Formula & System & Theory & Remark & Result \\
\hline
glassy Zr–Si–O (16.7 at.% Zr, 16.7 at.% Si and 66.7 at.% O) & carbon substituting for silicon & hybrid DFT (HSE06) & this method failed its lab check; a learned potential made the glass & standard deviation of the (0/-2) trap level above EV among sites 0.36 eV \\
glassy Ge–O (33.3 at.% Ge and 66.7 at.% O) & niobium substituting for germanium & hybrid DFT (HSE06) & this method failed its lab check; a learned potential made the glass; often metastable & standard deviation of the (0/-1) trap level above EV among sites 0.86 eV \\